Computed values

crystal & space group & system & functional & remark & result \\
\hline
SnPt$_2$SSe$_5$ & P3m1, trigonal & - & HSE06+D3(BJ) & - & calculated gap between filled and empty levels 0.189 eV; calculated widest gap near the Fermi level 0.541 eV \\
Cs2AuBr7 & I4/mmm & neutral Au interstitial, 30-atom cell & DFT-PBEsol & - & calculated gap between filled and empty levels 0.000 eV \\
LiNbIrAl & F$\bar{4}$3m, cubic & neutral Ir antisite on the Al site, 32-atom host supercell & DFT-r2SCAN & doubtful: the moment doesn't fit the electron count, so bands are partly filled on this k-mesh & calculated gap between filled and empty levels 0.000 eV \\
LiAlSi & F-43m & Sb substituting for Si, 1 in 16 & DFT-PBEsol & - & calculated gap between filled and empty levels 0.000 eV \\
Ge7C & Imm2 & neutral Ge vacancy (site 7 of 7), 32-atom cell & DFT (LDA) & - & calculated gap between filled and empty levels 0.000 eV \\
MgPbF$_6$ & R$\bar{3}$, rhombohedral & - & DD-RSH-CAM & - & calculated gap between filled and empty levels 9.314 eV \\
Cu$_2$ZnGeTe$_4$ & I$\bar{4}$, tetragonal & Fe atom occupying a Ge lattice site, 1 out of 4 & DFT-r2SCAN & - & calculated gap between filled and empty levels 0.000 eV \\
ZrSnS2Se2 & P-1 & Al substituting for Sn, 1 in 4 & HSE06+D3(BJ) & - & calculated gap between filled and empty levels 0.000 eV \\
CdGeP$_2$ chalcopyrite & - & Si atom occupying a P lattice site, 1 out of 16 & CAM-B3LYP & - & calculated gap between filled and empty levels 2.806 eV; net spin moment of the cell 1 μB; largest spin moment on one atom 0.213 μB \\
NaCl-type SnSe & - & Lu atom occupying a Sn lattice site, 1 out of 16 & DFT-HSE06 & - & calculated gap between filled and empty levels 0.000 eV \\
GaSe & P$\bar{6}$m2, hexagonal & Au atom occupying a Se lattice site (site 2 of 2), 1 out of 16 & HSE06+D3(BJ) & - & calculated gap between filled and empty levels 0.000 eV \\
ordered In$_{0.875}$Ga$_{0.125}$As$_{0.625}$Sb$_{0.375}$ & Pm, monoclinic & S atom occupying an As lattice site (site 4 of 5), 1 out of 10 & DFT-r2SCAN & - & calculated gap between filled and empty levels 0.000 eV \\
Si$_3$Ge$_2$Sn & Pm, monoclinic & P atom occupying a Si lattice site (site 5 of 6), 1 out of 12 & DFT (LDA) & - & calculated gap between filled and empty levels 0.000 eV \\
La2W2O9 & P-1 & P substituting for O (site 7 of 9), 1 in 18 & DFT-PBEsol & - & calculated gap between filled and empty levels 0.732 eV \\
ordered Cd$_{0.5}$Zn$_{0.5}$S$_{0.5}$Se$_{0.5}$ & Pm, monoclinic & neutral interstitial Zn, 32-atom host supercell & DFT-PBEsol & - & calculated gap between filled and empty levels 0.000 eV \\
Rb$_2$NiCl$_5$ & I4mm, tetragonal & Ba atom occupying a Rb lattice site, 1 out of 8 & WC & - & calculated gap between filled and empty levels 0.035 eV \\
MgCd5S6 & R3 & Cu substituting for Cd (site 3 of 3), 1 in 20 & HISS & - & calculated gap between filled and empty levels 1.689 eV; net spin moment of the cell 1 μB; largest spin moment on one atom 0.648 μB \\
LiAg2SbSe4 & I-4 & - & evGW0@r²SCAN & - & calculated gap between filled and empty levels 0.986 eV \\
CaLa$_2$RuO$_6$ & P2$_1$/c, monoclinic & Sn atom occupying a Ca lattice site, 1 out of 4 & DFT-PBEsol & - & calculated gap between filled and empty levels 0.000 eV \\